Simulation summary

| compound | symmetry | system | functional | orientation-averaged κ_lat at room temperature from PBEsol [W/m·K] |
|---|---|---|---|---|
| chalcopyrite CuBSe2 | I-42d | temperature: 300 | Boltzmann equation in PBEsol | 8.30 |